r2SCAN+rVV10 gives Cmcm Pd3S(001) on P63/m PrBr3(10-10) a shortest distance across the interface of 2.45 Å and a dipole potential step across the interface of -0.340 eV.
r²SCAN gives Zr4CuAg in P4/mmm an interband imaginary permittivity ε″ at 3 eV of 13 and an interband imaginary permittivity ε″ at 5 eV of 7.9.